First-principles data

Calculations on NbOF (space group P63mc) with r²SCAN+rVV10 yield a calculated Kane energy at the minimum direct band gap of 1.86 eV.